DFT results

We ran r2SCAN on half-Heusler BiRhHf and found that its volume of the unit cell (Z = 4) is 259.6 Å³.

We ran SevenNet-0 (machine-learned potential) on Ba2SbF (P4/mmm) and found that its volume of the unit cell (4 atoms) is 144.6 Å³ and its volume per atom is 36.16 Å³.

When monoclinic PdLa (P2$_1$/m) is calculated with TM, the volume of the unit cell (4 atoms) is 100.2 Å³.

When tetragonal Cu$_2$Cd (I4/mmm) is calculated with r2SCAN, the volume of the unit cell is 85.97 Å³ and the number of atoms in the cell is 6.

We ran SevenNet-0 (machine-learned potential) on rhombohedral Zn$_2$RbBO$_3$H$_2$ (R32) (remark: doubtful: it relaxed to a cell whose proportions differ from the given one's by over 8%) and found that its volume of the unit cell (hexagonal axes, Z = 3) is 469.5 Å³.

We ran LDA on Cd2ZnTe3 (I-4m2) and found that its volume of the unit cell is 375.8 Å³ and its number of formula units Z is 2.

We ran PBEsol on tetragonal Mo$_5$Ta$_3$ (P4/mmm) and found that its volume of the unit cell (8 atoms) is 128.6 Å³.

When cubic Zn$_3$NSb (Pm$\bar{3}$m) is calculated with LAK, the volume of the unit cell is 79.60 Å³, the number of formula units Z is 1 and the volume per atom is 15.92 Å³.

We ran r2SCAN on orthorhombic CeSiO (Cmcm) and found that its volume of the unit cell (Z = 4) is 215.9 Å³.

When tetragonal Rb$_3$CsF$_2$Br$_2$ (I4/mmm) is calculated with PBE, the volume of the unit cell is 589.5 Å³, the number of formula units Z is 2 and the volume per atom is 36.84 Å³.

When monoclinic Cr$_3$Se$_4$ is calculated with MACE-MPA-0 (machine-learned potential), the volume of the unit cell is 282.8 Å³ and the number of atoms in the cell is 14.

When La3Ti2AlO9 (P4/mmm) is calculated with PBEsol, the volume of the unit cell is 173.2 Å³ and the number of formula units Z is 1.